First-principles data

With PBEsol, we obtain for the Mn-Fe-Ni compound MnFe5Ni4 (Pmmm) (remark: doubtful) a cell volume (Z = 1) of 106.8 Å³ and a volume per atom of 10.68 Å³.